Calculated properties

[DFT-LDA] BaMg2Au2 (I4/mmm) (remark: without LO-TO splitting): highest optical phonon frequency at Γ = 272 cm⁻¹
[r²SCAN+rVV10] C4H12AuN (P4/nmm): electron effective mass in the ab plane = 1.2 m₀, electron effective mass along [001] = 1.2 m₀
[r²SCAN+U] CuNiAlF6 (P-31c): bulk elastic modulus = 71 GPa
[r2SCAN meta-GGA] BaV4TlAs4 (P4/mmm): magnetic moment per atom = 0.0 μB/atom
[r2SCAN meta-GGA] YFe5P3 (Pnma), (100) surface: workfunction = 3.0 eV
[r²SCAN+rVV10] Ba2CdAs2 (Cmc21): upper bound on the polarization switching barrier = 90.8 meV/atom, upper limit on the depth of the polar energy well = 90.8 meV/atom, intrinsic coercive field Ec (upper bound) = 70.2 MV/cm, energy of the nonpolar reference structure relative to the polar phase = 90.8 meV/atom
[HSE06 hybrid DFT] GaTaO3 (R3m): magnetic moment per atom = 0.0 μB/atom
[r2SCAN meta-GGA] Ru2Al2Ge (I4/mmm): heat of formation = -0.5 eV/atom
[r²SCAN+U] Ca3FeAlSi3O12 (Ia-3): G = 97.5 GPa, Young's modulus = 244 GPa, ν = 0.25, mass per unit volume = 3.72 g cm⁻³, bulk modulus −V(∂P/∂V) = 163 GPa, universal anisotropy = 0.02
[HSE06 hybrid DFT] Ga3AlAs4 (P3m1): theoretical band gap = 1.5 eV [measured: Ga0.75Al0.25As (alloy, F-43m): band gap = 1.81 eV (film, 300 K, direct, reflectivity)]
[r2SCAN meta-GGA] dolomite (CaMg(CO3)2): root-mean-square displacement of Ca along one axis at 298 K = 0.089 Å, root-mean-square displacement of Mg along one axis at 298 K = 0.081 Å, root-mean-square displacement of C along one axis at 298 K = 0.079 Å, root-mean-square displacement of O along one axis at 298 K = 0.097 Å
[r2SCAN meta-GGA] Mg3IrGa (Pmmn): reflectance at 450 nm = 57 %, reflectance at 550 nm = 58 %, reflectance at 633 nm = 53 %, reflectance at 650 nm = 53 %